Crystal  Symmetry  Theory  Remark  Result
zirconium tantalum silicide ZrTaSi  I4/mmm  r2SCAN+D3(BJ)  -  ΔH<sub>f</sub> -0.79 eV atom⁻¹
P6<sub>3</sub>/mmc AuSn (10-10) contact on P4/nmm CaHI (001)  -  r2SCAN+rVV10 with HSE06 band edges  this method failed a lab check: a barrier's change between two metals on one substrate  n-type SBH 1.42 eV; p-type SBH 2.50 eV